* Mn8B3C [No. 89]: MACE-MPA-0 (machine-learned potential) conventional cell volume (12 atoms) 103.6 Å³
* BeTe [Fm-3m]: DFT (PBEsol) unit cell volume 149.4 Å³, number of formula units Z 4, volume per atom 18.67 Å³